First-principles data

orthorhombic AlPd3Li in Cmcm; r2SCAN; formation energy: -0.70 eV/atom
orthorhombic MnSbSe2Br in Pnma; r2SCAN+rVV10; bulk over shear modulus: 1.71; longitudinal sound speed: 3.50 km/s; transverse sound speed: 2.00 km/s; mean sound speed: 2.23 km/s; Debye temperature: 226 K; minimum lattice thermal conductivity: 0.49 W/(m K)
CaY3Co in C2/m; r2SCAN; nearest neighbours (Y–Co): 2.74 Å; nearest neighbours (Ca–Y): 3.61 Å
Rb3Mg2CdF9 in P-3m1; r2SCAN; formation energy: -3.27 eV/atom
La3AlSe2 in Immm; r2SCAN+rVV10; interband ε2 (0.5 eV): 31; interband ε2 (0.75 eV): 30; interband ε2 (1 eV): 24; interband ε2 (1.25 eV): 19; interband ε2 (1.5 eV): 14; interband ε2 (2 eV): 9.0
ZnTe (100) [F-43m] deposited on K2UO4 (001) [I4/mmm]; r2SCAN+rVV10 with HSE06 band edges; valence offset (film less substrate): 2.17 eV; conduction offset (film less substrate): 0.92 eV
cubic Ta3Pb4NaO12 in Im-3m, on the lattice of NaBa4Ta3O12; r2SCAN; theoretical smallest direct gap: 2.756 eV
P4/nmm ZrSiS(001) on I41/amd TiO2(112); r2SCAN+rVV10; shortest distance across: 3.02 Å; interface dipole: -0.68 eV
tetragonal Cd2OTe in I-42d, n-type carriers; r2SCAN + SOC (remark: The undoped crystal's own electrons and holes change the coefficient by 10 μV/K or more up to 10¹⁸ per cm³ at 300 K, up to 10¹⁹ at 600 K and up to 10¹⁹ at 900 K, and the second set's often at heavier doping and lower temperature too. Those values hang on the gap, and on giving electrons and holes the same relaxation time. r2SCAN usually makes a gap too narrow. HSE06 gives these bands a gap of 0.41 eV); Seebeck coefficient at 900 K (doping 1e+18 per cm³): -70 μV/K; Seebeck coefficient at 900 K (doping 1e+19 per cm³): -76 μV/K
Rb3PaSb3Se8 in R-3m; r2SCAN+rVV10; magnetic moment: 0.07 μB/atom
C38H24Co2N6O10 in P-1; r2SCAN+rVV10; hole mass (at 5° from [111]): 45 m_e
monoclinic PuBeBaN3 in P2_1/m; r2SCAN; mean Bader charge (Ba): 1.44 e; mean Bader charge (Be): 1.70 e; mean Bader charge (Pu): 2.11 e; mean Bader charge (N): -1.75 e
LaPd6P4 in P-6m2; r2SCAN; mean Bader charge (La): 1.62 e; mean Bader charge (Pd): -0.07 e; mean Bader charge (P): -0.30 e
MgPdAuGa in Pmmm; r2SCAN; unscreened plasma energy of free electrons: 8.10 eV; least unscreened plasma energy over polarisations: 7.49 eV; lowest plasmon: 11.14 eV; plasmonic quality −ε1/ε2 at 633 nm: 1.0; sunlight absorbed by an opaque piece: 25 %; daylight through a 10 nm film: 32 %
tetragonal AlPt8(110) in I4/mmm; r2SCAN; work function: 5.48 eV
tetragonal SnCdAg2S4 in I-42m; HSE06 + SOC; undoped conductivity over relaxation time (900 K): 0.0019 ×10¹⁸ per Ω m s